Calculated properties

Compound; Theory; Barrier layer strain (absolute value) [%]
anion-initiated MgCdTe2 on In2AsSb under +0% strain; GGA-PBEsol; 2.50
cation-initiated Ga3InAs4 on GaAs under −0.5% strain; GGA-PBEsol; 2.34
cation-initiated GaInP2 on In2PAs under +0.9% strain; GGA-PBEsol; 6.69